DFT-PBEsol gives a neutral tantalum vacancy (site 2 of 2) in V$_{3}$NbTa$_{2}$N$_{6}$ in #174 (36-atom supercell, referenced to the pure elements) an energy of formation of 5.06 eV.

PET-MAD-S 1.6 (machine-learned potential) predicts that a neutral selenium vacancy in Tl$_{5}$Se$_{2}$I in #140 (32-atom supercell, referenced to the pure elements) has an energy of formation of 2.45 eV.

DFT-HSE06 predicts that a neutral hafnium antisite on the rhodium site in Al$_{3}$NiRh$_{2}$Zr$_{2}$Hf in #8 (27-atom supercell, referenced to the pure elements) (remark: doubtful: it includes the strain energy of another functional's geometry) has an energy of formation of 4.12 eV.

DFT-PBEsol predicts that a neutral Ni-on-Pd antisite in RhPdNiAl in F-43m (32-atom cell, from the pure elements) has an energy of formation of 0.48 eV.

optB88-vdW gives a neutral selenium antisite on the sulfur site (site 2 of 2) in ZnCd$_{5}$S$_{2}$Se$_{4}$ in #8 (36-atom supercell, referenced to the pure elements) (remark: doubtful: it includes the strain energy of another functional's geometry) an energy of formation of 0.39 eV.

r²SCAN+SOC gives a neutral iridium vacancy in Zn$_{4}$Ir$_{2}$Ca in #139 (28-atom supercell, referenced to the pure elements) (remark: doubtful: it includes the strain energy of another functional's geometry) an energy of formation of 2.01 eV.

DFT-PBEsol gives a neutral Si vacancy (site 3 of 3) in SnGe8Si3 in Pm (24-atom cell, from the pure elements) an energy of formation of 2.05 eV.

PET-OMat-S (machine-learned potential) predicts that a neutral scandium antisite on the indium site (site 3 of 4) in In$_{7}$ScN$_{8}$ in #12 (32-atom supercell, referenced to the pure elements) has an energy of formation of -4.10 eV.

DFT-r2SCAN gives a neutral iron vacancy in Ir$_{4}$Fe in #87 (Fe-rich regime) an energy of formation of 1.98 eV.

DFT-HSE06 predicts that a neutral Ta vacancy (site 2 of 2) in HfTa3C4 in I4/mmm (32-atom cell, from the pure elements) (remark: doubtful: it includes the strain energy of another functional's geometry) has an energy of formation of 5.29 eV.

DFT-HSE06 predicts that a neutral Li vacancy (site 1 of 2) in Li2TlAlSe4 in I-4 (32-atom cell, from the pure elements) (remark: doubtful: it includes the strain energy of another functional's geometry) has an energy of formation of 3.81 eV.

DFT-PBEsol gives a neutral cobalt antisite on the molybdenum site in AlPtCo$_{5}$Mo in #38 (32-atom supercell, referenced to the pure elements) an energy of formation of 0.43 eV.